Computed values

MoAsP (P2/c) by r²SCAN -> density 7.039 g/cm³, mean distance to the nearest neighbour 2.458 Å, lattice constant a 7.566 Å, lattice constant b 6.579 Å, lattice constant c 8.763 Å, β of the conventional cell 119.2 °
mixed-valence perovskite CsAuBr3 by r²SCAN+SOC (remark: The undoped crystal's own electrons and holes change the coefficient by 10 μV/K or more up to 10¹⁹ per cm³ at 600 K and up to 10¹⁹ at 900 K, and the second set's often at heavier doping and lower temperature too. Those values hang on the gap, and on giving electrons and holes the same relaxation time. r2SCAN usually makes a gap too narrow. HSE06 gives these bands a gap of 0.72 eV) -> undoped Seebeck coefficient with scattering by density of states (300 K) 233 μV/K, undoped Seebeck coefficient with scattering by density of states (600 K) 36 μV/K, undoped Seebeck coefficient with scattering by density of states (900 K) -15 μV/K
strontium zirconium oxide (Sr2ZrO4) (Pbam), at 600 kelvin by r²SCAN -> cubic forces at classical thermal displacements percent of harmonic 22, four phonon percent of heat carrying phonons scattering 13, tunnelling percent of conductivity 17
C7H8N2O2 (P-1) by r²SCAN+rVV10 -> elastic constant (C24) -1.1 GPa, elastic constant (C25) 0.4 GPa, elastic constant (C26) -8.4 GPa, elastic constant (C34) -2.7 GPa, elastic constant (C35) -2.5 GPa, elastic constant (C36) -1.5 GPa
Mn4CoPtNi4 (P4/m), +3% biaxial strain in the (001) plane by PBEsol (remark: not the ground state) -> strain normal to the (001) plane -3.166 %
Cs2HgCl4 (cesium tetrachloromercurate) (Pnma) by r²SCAN, corrected for spin-orbit coupling -> formation energy -1.68 eV/atom
Ti4MoIr3 (I4/mmm) by r²SCAN -> plasma energy 3.9 eV, root mean square Fermi speed 0.40 ×10⁶ m/s, states of both spins at Fermi level 0.55 per eV per atom, electron phonon coupling lambda 0.47, transport electron phonon coupling 0.49, phonon energy below which half of the transport coupling lies 13 meV
barium calcium beryllium nitride (BaCa3Be2N4) (Amm2) by r²SCAN -> mean electron effective mass 0.34 m_e
C3H5N2NaO4S (P2_1/c) by r²SCAN+rVV10 -> electrons per atom (filled shells, C 2p) 2.9, band centre from the valence band top (filled shells, C 2p) -4.26 eV, electrons per atom (filled shells, O 2p) 4.9, band centre from the valence band top (filled shells, O 2p) -2.79 eV, electrons per atom (filled shells, N 2p) 3.4, band centre from the valence band top (filled shells, N 2p) -4.26 eV
Ti2ReOs (Fm-3m) by r²SCAN -> nearest neighbours (Ti–Os) 2.68 Å, nearest neighbours (Ti–Re) 2.68 Å
YCrIrO6 (P-31c) by r²SCAN+U -> mean on site force constant (Y) 149 N/m, mean on site force constant (Cr) 322 N/m, mean on site force constant (Ir) 717 N/m, mean on site force constant (O) 212 N/m
Sr2OSe (P4/nmm) by r²SCAN+rVV10 -> mean Bader charge (Sr) 1.52 e, mean Bader charge (O) -1.51 e, mean Bader charge (Se) -1.53 e